Simulation summary

FePbO₃ (space group Pm-3m) by BLYP => net moment 3.44 μB per formula unit
Fe₂MgSr (space group Cmmm) by r²SCAN (remark: the magnetic order is undecided) => net moment 5.4 μB/formula unit
lutetium oxide (Lu₂O₃) (space group C2/m) by PBE0 => total magnetic moment per formula unit 0.00 μB
SrAgS₂O₈ (space group P-1) by r²SCAN => total spin moment per formula unit 0.00 μB
CrCa₂O₃F (space group P4/nmm) by PBE+U => net moment 0.00 μB/formula unit
ThPaSb (space group P4/nmm) by GGA-PBE => magnetic moment 0.00 μB per formula unit
TlBiFeO3Cl (space group P4/nmm) by r²SCAN+U => total magnetic moment 0.00 μB/formula unit
Fe₆BSi₂ (space group P-62m) by DFT-LDA => magnetic moment 11.70 μB per formula unit
Sr₂Ba₇Ag₂Se₈ (space group R-3m) by GGA-PBE => magnetic moment per formula unit 0.00 μB
TlTm3V4O16 (space group P-4m2) by r²SCAN (remark: 4f moments left out) => total spin moment per formula unit 0.00 μB
CoCu (space group Pmmn) by RPBE (remark: another spin order may be lower) => total magnetic moment per formula unit 1.53 μB
CoBrCl (space group Cc) by r²SCAN => magnetic moment 0.00 μB per formula unit
Cu₂CeLiP₂ (space group P-3m1) by optPBE-vdW => magnetic moment 0.81 μB per formula unit
CuSrF₄ (space group I4₁/a) by r²SCAN+U => magnetic moment 0.00 μB/formula unit
theta-tantalum nitride (space group P-6m2) by r²SCAN => magnetic moment 0.00 μB per formula unit
Cs2Hg3PbBi4 (space group P4mm) by r²SCAN+rVV10 => magnetic moment per formula unit 0.00 μB
GaZnCu₂Si₂P₃S₃ (space group P3₁) by r²SCAN+rVV10 => total magnetic moment 0.00 μB/formula unit
PtFe₇ (space group I4/mmm) by PBEsol+SOC (remark: another spin order may be lower) => magnetic moment 18.31 μB per formula unit
CoNdSi (space group P2₁3) by r²SCAN+rVV10 (remark: 4f moments left out) => net moment 0.00 μB/formula unit
Co(HCO₂)₂·2H₂O (space group P2₁/c) by r²SCAN+U => net magnetic moment 0.00 μB per formula unit
Cr₂YO₆ (space group P-31m) by GGA-PBEsol => net moment 3.00 μB per formula unit
MnSr₂P₂ (space group Ibam) by GGA-PBE => magnetic moment 0.00 μB/formula unit
CrBr2 (space group P42/mnm) by HSE => net magnetic moment 4.00 μB/formula unit
WNbV₂Te₈ (space group Pmm2) by HSE (remark: doubtful: the cells may be in different spin or electronic states, so their differences needn't come from the stated change; another spin order may be lower) => total spin moment per formula unit 1.37 μB
V₃AgBa₄O₁₂ (space group Im-3m) by r²SCAN => net moment 0.00 μB per formula unit
YbNaS₂ (space group R-3m) by B3LYP (remark: in its own antiferromagnetic order) => net moment per formula unit 0.00 μB
Mg₅S₃Cl₄ (space group C2/m) by r²SCAN => total spin moment 0.00 μB per formula unit
CrLi₃O₈ (space group I-42m) by vdW-DF2 (remark: another spin order may be lower) => total spin moment per formula unit 1.00 μB
cobalt(II) iodide (CoI₂) (space group C2) by r²SCAN+U => magnetic moment 0.00 μB/formula unit
NbWS4 (space group Pmmn) by rev-vdW-DF2 => magnetic moment per formula unit 0.00 μB
ZnPd₈Mn₂MgBa₈ (space group P2/m) by r²SCAN+rVV10 => magnetic moment per formula unit 0.00 μB
Co₂LaAs₂ (space group Fmmm) by HSE (remark: another spin order may be lower) => total spin moment per formula unit 3.81 μB